DFT results

Compound  Symmetry  Theory  Result
Ti₃PtGeSi₃  Pm, No. 6  PBE  unit cell volume 128.7 Å³; number of atoms in the cell 8
PbMoF6  R-3  PET-OMat-S (machine-learned potential)  cell volume V (hexagonal axes) 492.7 Å³; number of formula units Z 3
Cd4Zn6SeS3Te6  Cm  r2SCAN  volume of the conventional unit cell 1104 Å³; number of formula units Z 2
Ba3WP4  Pnma  r2SCAN  unit cell volume 944.6 Å³; number of atoms in the cell 32